Computed values

Calculations on ErCl3 [C2/m] with r2SCAN+rVV10 (remark: 4f levels left out) yield a calculated E_g (monolayer) of 5.72 eV.
With r2SCAN+rVV10, we obtain for CdC4N2H4Cl2 [C2/m] a calculated E_g (monolayer) of 2.40 eV and a calculated E_g,dir (monolayer) of 2.64 eV.
With r2SCAN+rVV10, we obtain for BiCaS2F [P4/nmm] a calculated E_g (monolayer) of 0.98 eV and a calculated monolayer bandgap with SOC of 0.38 eV.
Calculations on C6H4CuN6O2 [P21/m] with r2SCAN+rVV10 yield a calculated E_g (monolayer) of 1.57 eV and a calculated E_g,dir (monolayer) of 1.65 eV.
Calculations on AlGeS [R-3m] with HSE06 hybrid DFT yield a calculated E_g (monolayer) of 1.02 eV.
With r2SCAN+rVV10, we obtain for Co2RuTa4Se12 [C2/m] a calculated E_g (monolayer) of 0.00 eV.
Calculations on Si2HI [P21] with HSE06 hybrid DFT yield a calculated E_g (monolayer) of 1.99 eV.
With r2SCAN+rVV10, we obtain for VTeSe4 [C2/m] a calculated E_g (monolayer) of 0.00 eV.
Calculations on PdP2S6 [C2] with HSE06 hybrid DFT yield a calculated E_g (monolayer) of 1.50 eV.
Calculations on YbBaI4 [P2/m] with r2SCAN+rVV10 yield a calculated E_g (monolayer) of 0.78 eV and a calculated monolayer bandgap with SOC of 0.30 eV.
With HSE06 hybrid DFT, we obtain for HfCu2Te3 [P21/m] a calculated E_g (monolayer) of 0.57 eV.
Calculations on CaSrBr4 [P2/m] with HSE06 hybrid DFT yield a calculated E_g (monolayer) of 6.30 eV.
Calculations on Nb4FeS8 [C2/m] with r2SCAN+rVV10 yield a calculated E_g (monolayer) of 0.00 eV.
With HSE06 hybrid DFT, we obtain for CuC2S2O6F6 [P-1] a calculated E_g (monolayer) of 4.10 eV.
With HSE06 hybrid DFT, we obtain for GeNb2Te4 [P21/c] a calculated E_g (monolayer) of 0.70 eV.